Computed values

Task: estimate the r²SCAN+U result for kusachiite (Bi2CuO4).
Answer: net magnetic moment 0.00 μB/formula unit

Q: What does r2SCAN give for CoIn6Mn5 (Immm) (remark: another spin order may be lower)?
A: The net magnetic moment is 18.03 μB/formula unit.